Calculated properties

r²SCAN gives indium vanadium selenide (InVSe$_3$) in P2$_1$/m an elastic constant C$_{44}$ of 27.1 GPa, an elastic constant C$_{55}$ of 15.8 GPa, an elastic constant C$_{66}$ of 24.7 GPa, an elastic constant C$_{15}$ of -19.4 GPa, an elastic constant C$_{25}$ of -1.4 GPa and an elastic constant C$_{35}$ of -8.9 GPa.
r²SCAN predicts that intermetallic CaCuIn$_5$ in P4/mmm has an elastic constant C$_{11}$ of 84.7 GPa, an elastic constant C$_{12}$ of 31.2 GPa, an elastic constant C$_{13}$ of 39.5 GPa, an elastic constant C$_{33}$ of 74.4 GPa, an elastic constant C$_{44}$ of 7.5 GPa and an elastic constant C$_{66}$ of 26.6 GPa.
r²SCAN gives intermetallic ZrPd$_2$Zn$_2$ in C2/m an elastic constant C$_{11}$ of 218 GPa, an elastic constant C$_{12}$ of 129 GPa, an elastic constant C$_{13}$ of 105 GPa, an elastic constant C$_{22}$ of 174 GPa, an elastic constant C$_{23}$ of 135 GPa and an elastic constant C$_{33}$ of 180 GPa.
r²SCAN gives intermetallic NiCuGa in Cm an elastic constant C$_{46}$ of -36.6 GPa.
r²SCAN predicts that CsCl-type YMg has an elastic constant C$_{11}$ of 59.1 GPa, an elastic constant C$_{12}$ of 36.8 GPa and an elastic constant C$_{44}$ of 44.0 GPa. As measured, it has a C11 of 53.3 GPa, a C12 of 36.4 GPa and a C44 of 39 GPa.
r²SCAN predicts that intermetallic Sc$_2$CoZn in Cmcm has an elastic constant C$_{44}$ of 44.6 GPa, an elastic constant C$_{55}$ of 61.9 GPa and an elastic constant C$_{66}$ of 66.3 GPa.
r²SCAN+rVV10 gives NbH$_{10}$C$_4$OS$_2$Cl$_3$ in P1 an elastic constant C$_{11}$ of 18.0 GPa, an elastic constant C$_{12}$ of 8.8 GPa, an elastic constant C$_{13}$ of 6.3 GPa, an elastic constant C$_{22}$ of 21.8 GPa, an elastic constant C$_{23}$ of 4.3 GPa and an elastic constant C$_{33}$ of 26.3 GPa.
r²SCAN predicts that intermetallic ScPtCu$_4$ in F$\bar{4}$3m has an elastic constant C$_{11}$ of 246 GPa, an elastic constant C$_{12}$ of 120 GPa and an elastic constant C$_{44}$ of 55.6 GPa.
r²SCAN gives chromium rhodium nitride (Cr$_3$Rh$_2$N) in P4$_1$32 an elastic constant C$_{11}$ of 271 GPa, an elastic constant C$_{12}$ of 124 GPa and an elastic constant C$_{44}$ of 91.8 GPa.
r²SCAN+U gives FeP$_2$TeO$_8$ in P$\bar{1}$ an elastic constant C$_{44}$ of 15.2 GPa, an elastic constant C$_{55}$ of 21.1 GPa, an elastic constant C$_{66}$ of 12.7 GPa, an elastic constant C$_{14}$ of -2.8 GPa, an elastic constant C$_{15}$ of 6.3 GPa and an elastic constant C$_{16}$ of 6.6 GPa.
r²SCAN+rVV10 gives silver fluoride (AgF$_2$) in Pbcn an elastic constant C$_{11}$ of 65.2 GPa, an elastic constant C$_{12}$ of 31.1 GPa, an elastic constant C$_{13}$ of 34.3 GPa, an elastic constant C$_{22}$ of 38.2 GPa, an elastic constant C$_{23}$ of 38.4 GPa and an elastic constant C$_{33}$ of 124 GPa.
r²SCAN predicts that Tl$_2$CuAsO$_4$ in P2$_1$ has an elastic constant C$_{11}$ of 30.5 GPa, an elastic constant C$_{12}$ of 14.2 GPa, an elastic constant C$_{13}$ of 16.9 GPa, an elastic constant C$_{22}$ of 32.2 GPa, an elastic constant C$_{23}$ of 20.0 GPa and an elastic constant C$_{33}$ of 34.9 GPa.
r²SCAN gives orthorhombic BaGeO$_3$ an elastic constant C$_{44}$ of 17.9 GPa, an elastic constant C$_{55}$ of 23.7 GPa and an elastic constant C$_{66}$ of 41.9 GPa.
r²SCAN gives lanthanum rhodium phosphide (La$_3$Rh$_7$P$_2$) in Cmmm an elastic constant C$_{44}$ of 46.3 GPa, an elastic constant C$_{55}$ of 71.3 GPa and an elastic constant C$_{66}$ of 56.5 GPa.
r²SCAN predicts that gold niobium sulfide (AuNbS$_2$) in P$\bar{6}$m2 has an elastic constant C$_{11}$ of 162 GPa, an elastic constant C$_{12}$ of 46.3 GPa, an elastic constant C$_{13}$ of 80.0 GPa, an elastic constant C$_{33}$ of 403 GPa and an elastic constant C$_{44}$ of 25.7 GPa.
r²SCAN predicts that zirconium palladium antimonide (ZrPd$_5$Sb) in P4/mmm has an elastic constant C$_{11}$ of 196 GPa, an elastic constant C$_{12}$ of 130 GPa, an elastic constant C$_{13}$ of 129 GPa, an elastic constant C$_{33}$ of 196 GPa, an elastic constant C$_{44}$ of 57.5 GPa and an elastic constant C$_{66}$ of 74.8 GPa.
r²SCAN gives intermetallic Pd$_2$Pt$_9$Ag in P4/mmm an elastic constant C$_{11}$ of 294 GPa, an elastic constant C$_{12}$ of 208 GPa, an elastic constant C$_{13}$ of 212 GPa, an elastic constant C$_{33}$ of 301 GPa, an elastic constant C$_{44}$ of 84.3 GPa and an elastic constant C$_{66}$ of 86.3 GPa.
r²SCAN gives intermetallic BaMg$_6$Zn$_4$ in P$\bar{6}$m2 an elastic constant C$_{11}$ of 80.9 GPa, an elastic constant C$_{12}$ of 27.9 GPa, an elastic constant C$_{13}$ of 20.8 GPa, an elastic constant C$_{33}$ of 91.5 GPa and an elastic constant C$_{44}$ of 33.7 GPa.
r²SCAN+U and HSE06 gives KNiPO$_4$ in Pna2$_1$ an elastic constant C$_{44}$ of 41.8 GPa, an elastic constant C$_{55}$ of 25.2 GPa and an elastic constant C$_{66}$ of 31.9 GPa.
r²SCAN+U predicts that zinc manganese oxide (Zn$_2$Mn$_3$O$_8$) in C2/m has an elastic constant C$_{44}$ of 96.0 GPa, an elastic constant C$_{55}$ of 58.6 GPa, an elastic constant C$_{66}$ of 16.2 GPa, an elastic constant C$_{15}$ of 21.8 GPa, an elastic constant C$_{25}$ of -10.6 GPa and an elastic constant C$_{35}$ of -37.9 GPa.
r²SCAN+U gives monoclinic FePO$_4$ an elastic constant C$_{11}$ of 110 GPa, an elastic constant C$_{12}$ of 53.1 GPa, an elastic constant C$_{13}$ of 66.5 GPa, an elastic constant C$_{22}$ of 95.8 GPa, an elastic constant C$_{23}$ of 29.3 GPa and an elastic constant C$_{33}$ of 130 GPa.
r²SCAN+rVV10 predicts that C18H14N2O4Zn in C2/c has an elastic constant C$_{46}$ of 0.4 GPa.
r²SCAN+U gives strontium titanium molybdenum oxide (Sr$_3$Ti$_2$MoO$_9$) in C2/m an elastic constant C$_{44}$ of 109 GPa, an elastic constant C$_{55}$ of 114 GPa, an elastic constant C$_{66}$ of 93.8 GPa, an elastic constant C$_{15}$ of -9.0 GPa, an elastic constant C$_{25}$ of 6.1 GPa and an elastic constant C$_{35}$ of 9.2 GPa.
r²SCAN predicts that Ca2NiZn in P21/m has an elastic constant C$_{11}$ of 59.1 GPa, an elastic constant C$_{12}$ of 29.1 GPa, an elastic constant C$_{13}$ of 23.1 GPa, an elastic constant C$_{22}$ of 68.8 GPa, an elastic constant C$_{23}$ of 29.7 GPa and an elastic constant C$_{33}$ of 61.4 GPa.
r²SCAN+rVV10 gives CrPSeS$_3$ in C2/m an elastic constant C$_{44}$ of 10.3 GPa, an elastic constant C$_{55}$ of 10.1 GPa, an elastic constant C$_{66}$ of 48.6 GPa, an elastic constant C$_{15}$ of 0.4 GPa, an elastic constant C$_{25}$ of 3.8 GPa and an elastic constant C$_{35}$ of -1.5 GPa.
r²SCAN gives potassium sodium rhenium hydride (KNaReH$_9$) in Pnma an elastic constant C$_{11}$ of 41.4 GPa, an elastic constant C$_{12}$ of 14.0 GPa, an elastic constant C$_{13}$ of 16.6 GPa, an elastic constant C$_{22}$ of 39.6 GPa, an elastic constant C$_{23}$ of 15.1 GPa and an elastic constant C$_{33}$ of 38.2 GPa.
r²SCAN gives intermetallic Y$_3$Zn$_4$Sn$_2$ in C2/m an elastic constant C$_{46}$ of -1.7 GPa.
r²SCAN predicts that intermetallic Ti$_5$Mn$_4$Ru in P4/mmm has an elastic constant C$_{11}$ of 200 GPa, an elastic constant C$_{12}$ of 29.9 GPa, an elastic constant C$_{13}$ of 29.5 GPa, an elastic constant C$_{33}$ of 190 GPa, an elastic constant C$_{44}$ of 60.5 GPa and an elastic constant C$_{66}$ of 67.2 GPa.
r²SCAN+rVV10 predicts that Cu$_2$Pt(NH$_3$)$_2$(CN)$_6$ in P$\bar{3}$m1 has an elastic constant C$_{11}$ of 30.6 GPa, an elastic constant C$_{12}$ of 25.2 GPa, an elastic constant C$_{13}$ of 13.1 GPa, an elastic constant C$_{33}$ of 20.4 GPa, an elastic constant C$_{44}$ of 6.1 GPa and an elastic constant C$_{14}$ of -3.7 GPa.
r²SCAN+rVV10 predicts that barium tin antimonide (BaSnSb$_2$) in I4/mcm has an elastic constant C$_{11}$ of 59.9 GPa, an elastic constant C$_{12}$ of 25.6 GPa, an elastic constant C$_{13}$ of 20.2 GPa, an elastic constant C$_{33}$ of 75.9 GPa, an elastic constant C$_{44}$ of 20.3 GPa and an elastic constant C$_{66}$ of 23.2 GPa.
r²SCAN predicts that Ti$_6$C$_2$O$_3$N in C2/m has an elastic constant C$_{44}$ of 149 GPa, an elastic constant C$_{55}$ of 148 GPa, an elastic constant C$_{66}$ of 147 GPa, an elastic constant C$_{15}$ of -14.5 GPa, an elastic constant C$_{25}$ of 14.4 GPa and an elastic constant C$_{35}$ of 1.2 GPa.
r²SCAN+rVV10 predicts that La$_6$P$_5$S in C2/m has an elastic constant C$_{11}$ of 141 GPa, an elastic constant C$_{12}$ of 42.6 GPa, an elastic constant C$_{13}$ of 56.6 GPa, an elastic constant C$_{22}$ of 141 GPa, an elastic constant C$_{23}$ of 56.7 GPa and an elastic constant C$_{33}$ of 127 GPa.